{"compound": "CsTe4", "space_group": "No. 14", "method": "r2SCAN", "Debye sound velocity [km s⁻¹]": 1.26, "maximum sound velocity over all directions [km s⁻¹]": 2.52, "lowest elastic wave velocity along any direction [km s⁻¹]": 0.77, "Zac (polycrystalline) [MRayl]": 10.6, "Cahill–Watson–Pohl κL,min at room temperature [W/m·K]": 0.20}
{"compound": "chalcopyrite-type LiPN2", "method": "r2SCAN", "Debye sound velocity [km s⁻¹]": 6.60, "maximum sound velocity over all directions [km s⁻¹]": 10.97, "lowest elastic wave velocity along any direction [km s⁻¹]": 4.40, "Zac (polycrystalline) [MRayl]": 29.2, "Cahill–Watson–Pohl κL,min at room temperature [W/m·K]": 1.72}